First-principles data

Formula & Symmetry & Theory & Remark & Result \\
\hline
Ag$_{2}$Cr$_{2}$PS$_{6}$ & C2/m, No. 12 & r2SCAN & - & average spin moment per Cr atom including induced moments 2.5 Bohr magnetons \\
Rb$_{2}$IrBr$_{5}$Cl & I4mm, No. 107 & r2SCAN & - & average spin moment per Ir atom including induced moments 1 Bohr magnetons \\
AgO₆RhTe & P3̄1c & r2SCAN & - & average spin moment per Rh atom including induced moments 1.39 Bohr magnetons \\
Mg$_{2}$MnHfO$_{6}$ & R3, No. 146 & r²SCAN+U & - & average spin moment per Mn atom including induced moments 3 Bohr magnetons \\
C4H16Mn2N2O14P2 & P21/c & r²SCAN+U+rVV10 & - & average spin moment per Mn atom including induced moments 5 Bohr magnetons \\
CoPd$_{2}$Te$_{4}$ & C2/m, No. 12 & r2SCAN & - & average spin moment per Co atom including induced moments 1.37 Bohr magnetons \\
CsEuCl3 & Pm-3m & r²SCAN+U & - & average spin moment per Eu atom including induced moments 6.97 Bohr magnetons \\
skutterudite EuFe$_{4}$P$_{12}$ & - & r²SCAN+U & - & average spin moment per Eu atom including induced moments 6.68 Bohr magnetons; average spin moment per Fe atom including induced moments 0.36 Bohr magnetons \\
CsSrMoF$_{6}$ & Imma, No. 74 & r²SCAN+U & - & average spin moment per Mo atom including induced moments 3 Bohr magnetons \\
FeTa$_{2}$O$_{6}$ & P4$_{2}$/mnm, No. 136 & r²SCAN+U & - & average spin moment per Fe atom including induced moments 4 Bohr magnetons \\
Ba$_{3}$Fe$_{2}$InO$_{8}$ & P$\bar{3}$m1, No. 164 & r²SCAN+U & - & average spin moment per Fe atom including induced moments 4.5 Bohr magnetons \\
Tl$_{2}$MoF$_{5}$ & C2/c, No. 15 & r²SCAN+U & - & average spin moment per Mo atom including induced moments 3 Bohr magnetons \\
rutile CrO$_{2}$ & P4$_{2}$/mnm, No. 136 & r2SCAN & - & average spin moment per Cr atom including induced moments 2 Bohr magnetons \\
Cr6AlGe & Pm-3 & r2SCAN & The state that began with all its spins parallel has lost its moments, and lies 96 meV per spin above this order in r2SCAN, which is far less than parallel spins do in the model. So its spins don't follow the model, and none of these values can be relied on & average spin moment per Cr atom including induced moments 2.28 Bohr magnetons \\
Fe$_{2}$RhSe$_{4}$ & C2/m, No. 12 & r2SCAN & With all its spins parallel, the crystal lies 35 meV per spin above this order in r2SCAN+rVV10, which is far more than in the model. So its spins don't follow the model, and none of these values can be relied on & average spin moment per Fe atom including induced moments 3.13 Bohr magnetons \\
perovskite RbMnF$_{3}$ & - & r²SCAN+U & - & average spin moment per Mn atom including induced moments 5 Bohr magnetons \\